Computed values

Q: What does r2SCAN give for PtNi3Y4 (space group Pm)?
A: The C44 is 27.3 GPa, the C55 is 30.0 GPa, the C66 is 38.1 GPa, the C15 is -3.7 GPa, the C25 is 0.9 GPa and the C35 is -0.5 GPa.

Task: estimate the r2SCAN result for Al3Ga6Mg (space group P2_1/m).
Answer: ΔHf 0.1 eV/atom

Task: estimate the HSE06 result for CdNaRbO2 (space group C2/c).
Answer: calculated band-gap energy 2.6 eV

Task: estimate the r2SCAN result for SnZrScC (space group P6_3mc).
Answer: optical absorption per unit volume of a small spherical particle in water between 400 and 700 nm 15 μm²/μm³ and optical absorption per unit volume of a small spherical particle in water between 700 and 1350 nm 5.3 μm²/μm³